Simulation summary

BEEF-vdW run on MgRuCo2C (P4/mmm), Vac(Mg)× center, pure-element reservoirs, 30-atom supercell (remark: doubtful: it includes the strain energy of another functional's geometry) finished: defect formation energy = 2.8 eV
PBEsol run on ordered Cd0.8Zn0.2Se0.2Te0.8 (I-4m2), Te(Cd)× center (next to 2 Se and 2 Te), pure-element reservoirs, 30-atom supercell finished: defect formation energy = 2.6 eV